DFT results

## La4PdZn (F-43m)
DFT (r2SCAN) results
interstitial electron count per f.u.: 0.02